Calculated properties

With GFN1-xTB (tight binding), we obtain for luzonite-type In$_{0.25}$Ga$_{0.75}$As a unit cell volume of 194.7 Å³ and a number of atoms in the cell of 8.
With DFT-PBEsol, we obtain for CuHSe (No. 40) a unit cell volume of 175.0 Å³ and a number of formula units Z of 4.
With DFT-r2SCAN, we obtain for antiperovskite Sc$_{3}$InC (No. 221) a unit cell volume of 93.95 Å³ and a number of atoms in the cell of 5.
With DFT (LDA), we obtain for ordered HgS$_{0.5}$Se$_{0.5}$ (No. 186) a unit cell volume (8 atoms) of 215.5 Å³.
Calculations on CsKClI (No. 123) with DFT-PBEsol yield a volume of the unit cell of 180.9 Å³ and a number of formula units Z of 1.
With DFT-r2SCAN, we obtain for Lu$_{3}$BiO$_{6}$ (No. 206) a volume of the conventional unit cell (80 atoms) of 1173 Å³.
Calculations on PbTe (No. 194) with r2SCAN+rVV10 yield a conventional cell volume of 139.4 Å³ and a number of atoms in the cell of 4.
With MACE-MPA-0 (machine-learned potential), we obtain for WNbO4 (P21/c) (remark: doubtful: it relaxed to a cell whose proportions differ from the given one's by over 8%) a unit cell volume (12 atoms) of 153.2 Å³.
With DFT-PBE, we obtain for HfNbRu2 (Fm-3m) a unit cell volume of 264.3 Å³, a number of atoms in the cell of 16 and a volume per atom of 16.52 Å³.
Calculations on Nb9PdAs7 (P-6) with DFT-r2SCAN yield a volume of the unit cell of 864.4 Å³ and a number of atoms in the cell of 51.
With DFT-PBE, we obtain for Cs2CoSiO4 (I-4) a volume of the conventional unit cell (Z = 2) of 280.6 Å³ and a volume per atom of 17.54 Å³.
With DFT-r2SCAN, we obtain for Ca$_{2}$GeO$_{4}$ (No. 64) a conventional cell volume (28 atoms) of 325.9 Å³ and a volume per atom of 11.64 Å³.